1. Ba5Mg4Ga4 in I4/m: DFT-r2SCAN ρλ along the worst axis 39.4 ×10⁻¹⁶ Ω m², current spin polarization -15 %
2. Y2Pd4ZnSn3 in P-4m2: DFT-r2SCAN ρλ along the worst axis 29.4 ×10⁻¹⁶ Ω m²
3. La4Ag in I4/m: DFT-r2SCAN ρλ along the worst axis 20.8 ×10⁻¹⁶ Ω m²
4. ordered PdTe1.5Se0.5 in C2/m: r2SCAN+rVV10 ρλ along the worst axis 41.7 ×10⁻¹⁶ Ω m²
5. BaBiAs2 in C2/m: r2SCAN+rVV10 ρλ along the worst axis 369 ×10⁻¹⁶ Ω m²
6. LaZnGaAl2 in I-4m2: DFT-r2SCAN ρλ along the worst axis 41.1 ×10⁻¹⁶ Ω m²
7. SrCr2As2 in I4/mmm: DFT-r2SCAN ρλ along the worst axis 52.1 ×10⁻¹⁶ Ω m²
8. Rh2TiIn in P4/mmm: DFT-r2SCAN ρλ along the worst axis 24.7 ×10⁻¹⁶ Ω m²
9. LaMnSb2 in P4/nmm: r2SCAN+rVV10 ρλ along the worst axis 497 ×10⁻¹⁶ Ω m²
10. Ca4Au3Sn in R-3m: DFT-r2SCAN ρλ along the worst axis 20.9 ×10⁻¹⁶ Ω m²
11. La6PTe5 in C2/m: r2SCAN+rVV10 ρλ along the worst axis 31.8 ×10⁻¹⁶ Ω m²
12. Y2CuGa in P4/mmm: DFT-r2SCAN ρλ along the worst axis 13.9 ×10⁻¹⁶ Ω m²
13. TmCo2B2C in I4/mmm: DFT-r2SCAN ρλ along the worst axis 23.2 ×10⁻¹⁶ Ω m²
14. ZnInSn2 in P4/mmm: DFT-r2SCAN ρλ along the worst axis 9.86 ×10⁻¹⁶ Ω m²
15. Sr2Au in Pnma: DFT-r2SCAN ρλ along the worst axis 39.2 ×10⁻¹⁶ Ω m²
16. La2CoPd in Amm2: DFT-r2SCAN ρλ along the worst axis 35.4 ×10⁻¹⁶ Ω m²
17. Ni5RhCu2 in Immm: DFT-r2SCAN ρλ along the worst axis 7.78 ×10⁻¹⁶ Ω m², current spin polarization 22 %
18. LaAgAl2 in R-3m: DFT-r2SCAN ρλ along the worst axis 22.9 ×10⁻¹⁶ Ω m²
19. La2GaGe6 in C2/m: DFT-r2SCAN ρλ along the worst axis 65.6 ×10⁻¹⁶ Ω m²
20. CaPd2Si3 in C2/m: DFT-r2SCAN ρλ along the worst axis 49.0 ×10⁻¹⁶ Ω m²
21. Mg3Pd7Si4 in C2/m: DFT-r2SCAN ρλ along the worst axis 19.2 ×10⁻¹⁶ Ω m²
22. Rh3Au2Bi8 in Cmmm: r2SCAN+rVV10 ρλ along the worst axis 19.0 ×10⁻¹⁶ Ω m²
23. Y2HfRh5Ga2 in P4/mbm: DFT-r2SCAN ρλ along the worst axis 48.8 ×10⁻¹⁶ Ω m²
24. Sr2Au3Ga4Bi in P-4m2: DFT-r2SCAN ρλ along the worst axis 46.2 ×10⁻¹⁶ Ω m²